Calculated properties

1. rock-salt rubidium bromide (Fm-3m): vdW-DF-cx TO phonon at Γ 87.3 cm⁻¹ [experiment: zone-centre TO phonon = 88 cm⁻¹ (infrared reflectivity oscillator fit)]
2. 3C-silicon carbide: BLYP TO phonon at Γ 757 cm⁻¹ [experiment: zone-centre TO phonon = 794 cm⁻¹ (zincblende, 298 K)]
3. scheelite calcium tungstate: HSEsol (remark: the highest polar mode's) TO phonon at Γ 813 cm⁻¹
4. spinel zinc manganite: HSE06+D3 (remark: the highest polar mode's) TO phonon at Γ 637 cm⁻¹